Calculated properties

When half-Heusler TiPdSn (space group #216) (temperature: 300, doping: 20) is calculated with scattering in proportion to the density of states in r²SCAN with spin-orbit coupling, the thermopower at 300 K for electron doping of 10²⁰ cm⁻³ in the DOS scattering model is -165 uV/K and the thermopower at p = 10²⁰ cm⁻³ and T = 300 K with a scattering rate proportional to the density of states is 197 uV/K.